{"formula": "Ag₂NbVS₄", "sg": "P-6m2", "xc": "DFT (r2SCAN)", "Pugh's ductility index (B/G)": 2.52, "vl [km s⁻¹]": 4.85, "speed of sound (transverse waves) [km s⁻¹]": 2.47, "mean sound speed [km s⁻¹]": 2.77, "Debye temp. [K]": 312, "minimum lattice contribution to the thermal conductivity [W/mK]": 0.78}
{"formula": "BiCu3Cr4O12", "sg": "Im-3", "xc": "r2SCAN+U", "magnitude of ms(Cu) with SOC [μB]": 0.65, "magnitude of ms(Cr) with SOC [μB]": 2.00, "total spin magnetic moment with spin-orbit coupling [μB per formula unit]": 6.00}
{"formula": "ZrNbNiP", "sg": "P21/m", "xc": "DFT (r2SCAN)", "mean ε2 over 800–2500 nm (interband only, no Drude term)": 32}
{"formula": "RhCo₈", "sg": "I4/mmm", "case": "neutral Rh antisite on the Co site (next to 11 Co and 1 Rh), 27-site supercell, μ_Rh at the Rh-rich limit", "xc": "hybrid DFT (HSE06)", "remark": "doubtful: it includes the strain energy of another functional's geometry", "ΔEf [eV]": 0.14}
{"formula": "CeNiGa6", "sg": "P4/mmm", "xc": "DFT (r2SCAN)", "plasma frequency ωp [eV]": 4.04, "RMS Fermi velocity [×10⁵ m/s]": 5.49, "ρ·λ [×10⁻¹⁶ Ω m²]": 18.1, "minimum plasma frequency [eV]": 3.14, "maximum plasma energy ħω_p [eV]": 4.42, "resistivity scaling figure of merit ρλ for the best axis [×10⁻¹⁶ Ω m²]": 15.9}
{"formula": "Ir(110) [Fm-3m]/La₂O₃(0001) [P-3m1]", "xc": "r2SCAN+rVV10 with HSE06 band edges", "remark": "this method failed a lab check: a barrier's change between two metals on one substrate", "ΦBn [eV]": 2.71, "ΦBp [eV]": 2.57}
{"formula": "BaCaMg₂Ni", "sg": "P4/mmm", "xc": "DFT (r2SCAN)", "unscreened Drude plasma energy [eV]": 3.24, "lowest of the three principal unscreened plasma energies [eV]": 3.06, "lowest-energy plasmon [eV]": 9.84, "localized surface plasmon resonance quality factor −ε1/ε2 at 633 nm": 0.04, "solar absorptance αs (opaque) [%]": 48, "light transmittance τv of a 10 nm layer [%]": 32}
{"formula": "Cs2AgF4", "sg": "Cmce", "xc": "DFT (r2SCAN)", "effective mass of electrons along the crystallographic c axis [mₑ]": 1.7, "electron effective mass along the b axis [mₑ]": 1.7}